Computed values

Q: What does r2SCAN meta-GGA give for hexagonal hafnium zirconium manganese antimonide (Hf3Zr3MnSb2) (space group No. 189)?
A: The nearest neighbours (Zr–Mn) is 2.65 Å, the nearest neighbours (Zr–Sb) is 2.98 Å and the nearest neighbours (Hf–Sb) is 3.01 Å.

Q: What does r2SCAN meta-GGA give for monoclinic platinum zinc boride (Pt3ZnB) (space group No. 12)?
A: The interband ε2 (0.5 eV) is 70, the interband ε2 (0.75 eV) is 30, the interband ε2 (1 eV) is 22, the interband ε2 (1.25 eV) is 18, the interband ε2 (1.5 eV) is 19 and the interband ε2 (2 eV) is 19.

Q: What does HSE06 hybrid DFT give for orthorhombic sodium lithium iodide (Na4LiI5) (space group No. 71) (remark: doubtful: two programs disagree under PBEsol)?
A: The lowest optical phonon at the zone centre (negative if imaginary) is -92.98 cm⁻¹.

Task: estimate the r2SCAN+rVV10 result for monoclinic Cl2Cs2I4Zr (space group No. 12).
Answer: distance to the next valence band 0.04 eV